monoclinic LaAsO (P21/m) was studied in DFT (r2SCAN), where its C44 equals 26.3 GPa, its C55 equals 29.4 GPa, its C66 equals 49.9 GPa, its C15 equals -17.4 GPa, its C25 equals 8.7 GPa and its C35 equals -33.8 GPa.
tetragonal CuIn5Se8 (P-42m) was studied in r²SCAN+rVV10, where its C11 equals 50.5 GPa, its C12 equals 32.1 GPa, its C13 equals 28.7 GPa, its C33 equals 51.0 GPa, its C44 equals 25.2 GPa and its C66 equals 30.0 GPa.
BiIrSe (P213) was studied in DFT (r2SCAN), where its C11 equals 253 GPa, its C12 equals 65.9 GPa and its C44 equals 66.6 GPa.
monoclinic C8H10Cu2F4N4O2 (P21/c) was studied in r²SCAN+rVV10, where its C11 equals 49.4 GPa, its C12 equals 26.2 GPa, its C13 equals 19.3 GPa, its C22 equals 48.6 GPa, its C23 equals 24.9 GPa and its C33 equals 40.0 GPa.
La3GeP (Pmmn) was studied in r²SCAN+rVV10, where its C11 equals 105 GPa, its C12 equals 38.9 GPa, its C13 equals 48.1 GPa, its C22 equals 101 GPa, its C23 equals 31.5 GPa and its C33 equals 99.9 GPa.
Within DFT (r2SCAN), monoclinic Au8Zn2Ga (C2/m) is found to have a C46 of 1.9 GPa.
Within r²SCAN+rVV10, orthorhombic NbIrSe4 (Pmn21) is found to have a C11 of 161 GPa, a C12 of 37.9 GPa, a C13 of 19.3 GPa, a C22 of 145 GPa, a C23 of 16.3 GPa and a C33 of 40.4 GPa.
Within DFT (r2SCAN), tetragonal Ba3LaMg4 (P4/mmm) is found to have a C11 of 28.5 GPa, a C12 of 15.1 GPa, a C13 of 15.4 GPa, a C33 of 26.5 GPa, a C44 of 20.3 GPa and a C66 of 21.9 GPa.
Within DFT (r2SCAN), ZnTa2O6 (Imm2) is found to have a C11 of 406 GPa, a C12 of 48.9 GPa, a C13 of 177 GPa, a C22 of 418 GPa, a C23 of 82.5 GPa and a C33 of 296 GPa.
orthorhombic Lu3AlO6 (Cmc21) was studied in DFT (r2SCAN), where its C11 equals 303 GPa, its C12 equals 86.8 GPa, its C13 equals 101 GPa, its C22 equals 278 GPa, its C23 equals 102 GPa and its C33 equals 343 GPa.
Within DFT (r2SCAN), rhombohedral Ba12PtAu6 (R-3) is found to have a C15 of 2.2 GPa.
hexagonal YZnSi (P63/mmc) was studied in DFT (r2SCAN), where its C11 equals 205 GPa, its C12 equals 48.6 GPa, its C13 equals 53.9 GPa, its C33 equals 122 GPa and its C44 equals 71.3 GPa.